With r2SCAN+rVV10, we obtain for orthorhombic ordered MgTe₀.₇₅S₀.₂₅ (Pmm2, orthorhombic) (remark: without LO-TO splitting) a highest zone-center phonon of 325 cm⁻¹.
Calculations on a Cd self-interstitial (Cdᵢ) in orthorhombic NaCdAs (Pnma, orthorhombic) (in the growth environment that most promotes this defect) with r2SCAN with HSE06 band edges (remark: further charges may be stable) yield a formation energy with Fermi level in mid gap of 1.23 eV.
With r2SCAN+rVV10, we obtain for AgTaSb2S6 (Pbcn) a magnetic moment of 0.00 μB per atom.
With r2SCAN+D3, we obtain for ReCl3 (R-3m) a calculated band gap of 1.03 eV.